1. TaIrSi (space group No. 216): r2SCAN meta-GGA lowest optical phonon at the zone centre (negative if imaginary) 201.2 cm⁻¹, mean lattice thermal conductivity at 300 K 50.56 W/(m K), mean lattice thermal conductivity at 300 K with a single isotope of each element 51.09 W/(m K)
2. Ti₃MoIr₂ (space group No. 65), (001) plane strained biaxially by +1%, remaining dimensions unchanged: HSE06 hybrid DFT lowest optical phonon at the zone centre (negative if imaginary) 114.1 cm⁻¹
3. Cu₂In₂S₃Te (space group No. 5), shear strain of +2.4% between the [100] and [010] directions: GGA-PBEsol lowest optical phonon at the zone centre (negative if imaginary) 63.76 cm⁻¹
4. Mn₃Ni₂ (space group No. 71): PET-OMat-S (machine-learned potential) lowest optical phonon at the zone centre (negative if imaginary) 93.45 cm⁻¹